Computed values

| crystal | space group | system | method | remark | result |
|---|---|---|---|---|---|
| Ga2AlP2As | I-4m2 | -2.25% biaxial strain in the (001) plane | DFT-HSE06 | - | theoretical band gap 1.90 eV |
| dimorphite (As4S3) | Pnma | - | DFT-HSE06 | - | theoretical least direct gap 2.86 eV |
| PdGeO4 | C2/m | interstitial Ge | r2SCAN+rVV10 with HSE06 band edges | further charges may be stable | transition level above valence band (+4/+3) 1.27 eV; transition level below conduction band (+4/+3) 1.84 eV |
| ordered Ga0.5Al0.5Sb | R3m | - | r2SCAN+rVV10 | - | energy of the cheapest swap of two unlike atoms 0.00 eV |